{"formula": "hexagonal barium carbonate", "sg": "P-6c2", "xc": "DFT (r2SCAN)", "unit cell volume (Z = 2) [Å³]": 184.0}
{"formula": "cubic LaOs4Bi12", "sg": "Im-3", "xc": "DFT (PBE)", "volume of the conventional unit cell (34 atoms) [Å³]": 950.5}
{"formula": "tetragonal Fe9ZnGe2", "sg": "I4/mmm", "xc": "DFT (r2SCAN)", "unit cell volume [Å³]": 290.4, "number of formula units Z": 2}
{"formula": "orthorhombic CdSbSnI", "sg": "Pmmn", "xc": "DFT (PBEsol)", "unit cell volume [Å³]": 237.8, "number of formula units Z": 2}
{"formula": "monoclinic HgBiSbF8", "sg": "Cm", "xc": "PET-MAD-S 1.6 (machine-learned potential)", "unit cell volume [Å³]": 345.8, "number of formula units Z": 2}
{"formula": "monoclinic Y4NiPd3", "sg": "Pm", "xc": "DFT (r2SCAN)", "conventional cell volume (Z = 1) [Å³]": 173.8}
{"formula": "cubic ordered K2Se0.25S0.75", "sg": "Pm-3m", "xc": "PET-OMat-S (machine-learned potential)", "unit cell volume [Å³]": 428.7, "number of atoms in the cell": 12}
{"formula": "monoclinic Au4ZrO4", "sg": "C2/c", "xc": "DFT (r2SCAN)", "volume of the unit cell (Z = 4) [Å³]": 571.3, "volume per atom [Å³]": 15.87}
{"formula": "ZnIn2Te2O10", "sg": "Pbcn", "xc": "HSE06+D3", "unit cell volume (Z = 4) [Å³]": 684.6, "volume per atom [Å³]": 11.41}
{"formula": "monoclinic Rb6Na2Au4Bi3Sb", "sg": "Cm", "xc": "DFT (PBEsol)", "volume of the unit cell (32 atoms) [Å³]": 1115}
{"formula": "Cu2ZnTiSe4", "sg": "I-42m", "xc": "DFT (PBE)", "cell volume [Å³]": 365.9, "number of atoms in the cell": 16}
{"formula": "TaRuNiPt", "sg": "Pmmm", "xc": "DFT (r2SCAN)", "cell volume V [Å³]": 56.39, "number of atoms in the cell": 4}